{"compound": "Ba2Ga3Na2Pt12", "space_group": "C2/m", "method": "DFT (r2SCAN)", "unit cell volume (38 atoms) [Å³]": 682.5}
{"compound": "Y2Zn4Al3Ga", "space_group": "C222", "method": "DFT (r2SCAN)", "unit cell volume [Å³]": 361.1, "number of atoms in the cell": 20, "volume per atom [Å³]": 18.05}